First-principles data

formula  space group  system  theory  remark  result
Sr3Ta6Si4O26  P-62m  F on O's site, site 3f at 0.78 0 0  r2SCAN with HSE06 band edges  further charges may be stable  number of unpaired electrons (q = +1) 0.00; number of unpaired electrons (q = 0) 1
SrGa2Ge2O8  P21/c  Co on Ga's site, site 4e at 0.43 0.08 0.73  r2SCAN with HSE06 band edges  further charges may be stable  number of unpaired electrons (q = +1) 5; number of unpaired electrons (q = 0) 4; number of unpaired electrons (q = -1) 3
ordered Ga₀.₈Al₀.₂Sb  R3m  Ga vacancy (VGa), 3a position with (x, y, z) = (0, 0, 0)  r2SCAN+rVV10 with HSE06 band edges  further charges may be stable  number of unpaired electrons (q = -2) 1; number of unpaired electrons (q = -3) 0.00
Al2(CN2)3  R-3c  N on Al's site  r2SCAN with HSE06 band edges  -  number of unpaired electrons (q = +1) 1; number of unpaired electrons (q = 0) 0.00; number of unpaired electrons (q = -1) 1; number of unpaired electrons (q = -2) 0.00
rutile TiO₂  -  Ru replacing Ti (RuTi)  r2SCAN with HSE06 band edges  -  number of unpaired electrons (q = +4) 0.00; number of unpaired electrons (q = +3) 1; number of unpaired electrons (q = +1) 3; number of unpaired electrons (q = 0) 2; number of unpaired electrons (q = -1) 1
Ba₄In₂Te₂Se₅  P4/mbm  In-on-Ba antisite (InBa), 4g (0.15, 0.66, 0)  r2SCAN+rVV10 with HSE06 band edges  -  number of unpaired electrons (q = +1) 0.00; number of unpaired electrons (q = 0) 1; number of unpaired electrons (q = -1) 0.00
Al2GeO4F2  Pnma  Al vacancy  r2SCAN with HSE06 band edges  -  number of unpaired electrons (q = -2) 1; number of unpaired electrons (q = -3) 0.00
In₂SnO₅  Cmcm  native In interstitial (Inᵢ)  r2SCAN with HSE06 band edges  further charges may be stable  number of unpaired electrons (q = +3) 0.00; number of unpaired electrons (q = +2) 1
Ca₂GeO₄  Pnma  Li replacing Ca (LiCa), 4a position with (x, y, z) = (0, 0, 0)  r2SCAN with HSE06 band edges  further charges may be stable  number of unpaired electrons (q = 0) 1; number of unpaired electrons (q = -1) 0.00
BiMgVO5  P21/c  Bi on Mg's site  r2SCAN with HSE06 band edges  further charges may be stable  number of unpaired electrons (q = +1) 0.00; number of unpaired electrons (q = 0) 1
sinoite (Si₂ON₂)  -  N-on-Si antisite (NSi)  r2SCAN with HSE06 band edges  -  number of unpaired electrons (q = +1) 0.00; number of unpaired electrons (q = 0) 1; number of unpaired electrons (q = -1) 0.00; number of unpaired electrons (q = -2) 1; number of unpaired electrons (q = -3) 0.00
C₈H₇KO₂S  P2₁/c  F replacing O (FO), site multiplicity 4, Wyckoff letter e, coordinates 0.1 0.06 0.66  r2SCAN+rVV10 with HSE06 band edges  further charges may be stable  number of unpaired electrons (q = +1) 0.00; number of unpaired electrons (q = 0) 1